r2SCAN+U gives the magnesium manganese tin fluoride MgMnSnF6 (P312, trigonal) a local magnetic moment on Mn of 4.26 μB.
r2SCAN+rVV10 predicts that Ga2PaBr6 (R-3) has a local magnetic moment on Pa of 0.96 μB.
r2SCAN gives Nb4FeNi (P4/mcc) a local magnetic moment on Nb of -0.11 μB, a local magnetic moment on Fe of 1.78 μB and a local magnetic moment on Ni of -0.12 μB.
r2SCAN gives the scandium cobalt nickel carbide ScCoNi2C (P4/mmm, tetragonal) a local magnetic moment on Sc of -0.11 μB, a local magnetic moment on Co of 1.38 μB, a local magnetic moment on Ni of 0.26 μB and a local magnetic moment on C of 0.08 μB.
r2SCAN gives the Eu-Cu-Sn compound EuCu9Sn4 (I4/mcm, tetragonal) a local magnetic moment on Eu of 6.88 μB.
r2SCAN gives the Sc-Zr-In compound ScZr5In3 (P6_3/mcm, hexagonal) a local magnetic moment on Sc of 0.58 μB.
r2SCAN gives the W-Fe-Rh-Pt compound WFeRhPt (I-4m2, tetragonal) a local magnetic moment on W of -0.37 μB, a local magnetic moment on Fe of 2.95 μB, a local magnetic moment on Rh of 0.15 μB and a local magnetic moment on Pt of 0.06 μB.
r2SCAN predicts that the Fe-Rh-Pd compound Fe3Rh2Pd (P4/mmm, tetragonal) has a local magnetic moment on Rh of 1.03 μB and a local magnetic moment on Pd of 0.39 μB.